{"formula": "GaTe", "sg": "R-3m", "case": "electrons", "xc": "HSE06 + spin-orbit coupling", "S at carrier concentration 1e+18 cm⁻³ and T = 300 K [μV K⁻¹]": -419, "S at carrier concentration 1e+19 cm⁻³ and T = 300 K [μV K⁻¹]": -227, "S at carrier concentration 1e+20 cm⁻³ and T = 300 K [μV K⁻¹]": -76}
{"formula": "YZn5", "sg": "P6/mmm", "xc": "r2SCAN", "EFG tensor eigenvalue Vzz for Y [×10²¹ V/m²]": -1.72, "asymmetry parameter of the electric field gradient at Y": 0.01}
{"formula": "half-Heusler DyPtSb", "xc": "r2SCAN", "shortest Dy–Pt distance [angstrom]": 2.84, "shortest Pt–Sb distance [angstrom]": 2.84}
{"formula": "MAX-phase Ti2AlN(0001)/monoclinic ZnSiO3(100)", "xc": "r2SCAN+rVV10", "smallest cross-interface atomic separation [angstrom]": 2.13}
{"formula": "Ga12TiY3", "sg": "P4/mmm", "xc": "r2SCAN", "electronic DOS at the Fermi energy [per eV per atom]": 0.40}
{"formula": "GaPtSr", "sg": "Pnma", "xc": "r2SCAN", "unscreened plasma frequency [eV]": 3.71, "Fermi-surface rms average of vF [×10⁵ m/s]": 3.84, "resistivity–mean free path product (ρλ) [×10⁻¹⁶ Ω m²]": 15.3, "minimum plasma frequency [eV]": 3.39, "maximum Drude plasma frequency [eV]": 4.24, "electrical resistivity times electron mean free path (ρ·λ) for transport along the best axis [×10⁻¹⁶ Ω m²]": 13.2}
{"formula": "3C-carborundum", "sg": "F-43m", "case": "Nb_Si", "xc": "r2SCAN with HSE06 band edges", "remark": "further charges may be stable", "zero-phonon energy for hole capture at a centre of charge 0 [eV]": 2.02, "relaxation energy for hole capture in charge state 0 [eV]": 0.30, "mean phonon energy ħω for hole capture at q = 0 [meV]": 86, "lower bound on the Huang–Rhys factor S for hole capture in charge state 0": 3.5, "classical nonradiative hole-trapping barrier (defect charge 0 before capture) [eV]": 2.51, "emission maximum assuming radiative hole capture by a center of charge 0 [eV]": 1.72}
{"formula": "cobalt monotelluride (CoTe)", "sg": "P4/nmm", "case": "sheet, layer count 1", "xc": "HSE06", "calculated band gap [eV]": 0.00}
{"formula": "CoO6Sc2Sn", "sg": "R3", "xc": "r2SCAN+U", "enthalpy of formation [eV per atom]": -2.77}
{"formula": "Bi2O5Rb2", "sg": "P1", "xc": "r2SCAN", "energy separation between the two highest valence bands [eV]": 0.37}
{"formula": "Cs3LiP2O7", "sg": "C2221", "xc": "r2SCAN", "convex hull distance ΔE_hull [meV per atom]": 0.0, "cohesion energy [eV per atom]": 4.79, "D_calc [g/cc]": 4.12}
{"formula": "BiSe4Tl2Y", "sg": "P2/m", "xc": "r2SCAN+rVV10 shifted to the HSE06 gap", "n(589 nm) at 6° from the a axis": 3.96, "nb(589 nm)": 4.17, "refractive index n for 589 nm light polarised almost normal to the a–b plane": 4.20}
{"formula": "Bi3Pd", "sg": "Cmce", "case": "nonmagnetic calculation", "xc": "r2SCAN", "enthalpy of formation [eV per atom]": -0.08}
{"formula": "Al4Ge2PtY", "sg": "R-3m", "xc": "r2SCAN", "modulus of rigidity [GPa]": 59.6, "Young modulus [GPa]": 148, "Poisson's ratio": 0.24, "D_calc [g/cc]": 5.73, "bulk modulus [GPa]": 95.6, "A^U": 0.20}
{"formula": "GePdTe4", "sg": "P2/m", "xc": "r2SCAN+rVV10", "ρ × λ (worst axis) [×10⁻¹⁶ Ω m²]": 15.9}
{"formula": "Br2CsF", "sg": "P4/mmm", "xc": "r2SCAN+rVV10", "minimum Br–Br interatomic distance [angstrom]": 2.37, "shortest Br–F distance [angstrom]": 2.46, "shortest Cs–F distance [angstrom]": 2.97}
{"formula": "Br6LiPuTl", "sg": "P-31c", "xc": "r2SCAN+rVV10 shifted to the HSE06 gap", "refractive index in the long-wavelength limit": 2.00, "electronic contribution to the dielectric constant": 4.02, "refractive index at a wavelength of 589 nm": 2.19, "long-wavelength birefringence": 0.038, "Δn(589 nm)": 0.095, "direct absorption edge (α = 1 μm⁻¹) [eV]": 1.66}
{"formula": "(110)-oriented AlBi2Ti4 surface", "sg": "I4/mcm", "case": "top layer a half layer of Bi, then 2 Ti", "xc": "r2SCAN", "scalar surface stress ½ Tr f (positive if tensile) [N/m]": 1.1}
{"formula": "Au2O16S4Sr", "sg": "Fddd", "xc": "r2SCAN", "electronic contribution to the dielectric constant": 2.94, "ionic dielectric constant": 2.63, "refractive index": 1.71, "birefringence magnitude": 0.408, "sub-gap reflectivity R": 0.069, "electronic polarisability [Å³ per formula unit]": 34.8}
{"formula": "Br10Cs4Hg3", "sg": "I4/mmm", "xc": "r2SCAN+rVV10", "occupation n_5p per Cs atom": 6.0, "EF-referenced center of mass of the occupied Cs 5p partial DOS [eV]": -7.21, "occupation n_5d per Hg atom": 10, "EF-referenced center of mass of the occupied Hg 5d partial DOS [eV]": -6.09, "occupation n_4p per Br atom": 5.6, "EF-referenced center of mass of the occupied Br 4p partial DOS [eV]": -1.70}
{"formula": "M'-yttrium orthotantalate", "case": "O_i", "xc": "r2SCAN with HSE06 band edges", "0–0 transition energy for electron capture starting from charge state 0 [eV]": 2.87, "lattice relaxation energy for electron capture by the 0 charge state [eV]": 2.87}
{"formula": "(100)-oriented AuRuSc2 surface", "sg": "P4/mmm", "case": "top layer a half layer of Sc, then RuAu", "xc": "r2SCAN", "scalar surface stress ½ Tr f (positive if tensile) [N/m]": 1.4}
{"formula": "GdZn2", "sg": "Fd-3m", "case": "+1% [110] uniaxial strain", "xc": "PBEsol", "calculated band gap [eV]": 0.00}
{"formula": "body-centered tetragonal In(110)/fcc Ni(110), coincidence cell 4", "xc": "r2SCAN+rVV10", "ideal work of separation [J/m²]": 2.83, "smallest cross-interface atomic separation [angstrom]": 2.56, "CPD [eV]": -0.137}